magnesium yttrium telluride MgY4Te5 in I4/m, (100) surface plane, t_film = 9.6 Å
functional: DFT (r2SCAN)
work function: 3.06 eV

Ag4Al intermetallic in I4/m, (100) surface plane, t_film = 9.5 Å
functional: hybrid DFT (HSE06)
work function: 3.88 eV

strontium chromium arsenide SrCr2As2 in I4/mmm, (101) surface plane, terminated by half a layer of Sr over Cr
functional: DFT (r2SCAN)
work function: 3.12 eV

magnesium indium chromium selenide MgInCr4Se8 in F-43m, (110) surface plane, terminated by MgInCr2Se4 over 2 Se
functional: DFT (r2SCAN)
work function: 4.51 eV

Sr4CdTl3 intermetallic in I4/mmm, (100) surface plane
functional: r²SCAN+rVV10
work function: 2.98 eV

Hf2STe3 in C2/m, 2D form, layer count 3
functional: rVV10
work function: 4.92 eV

lithium tantalate (LiTaO3) in Cmcm, (010) surface plane, t_film = 7.5 Å
functional: DFT (PBEsol)
work function: 5.38 eV

Y8Al intermetallic in I4/mmm, (110) surface plane, t_film = 22.1 Å
functional: rMS-RPBEl
work function: 2.85 eV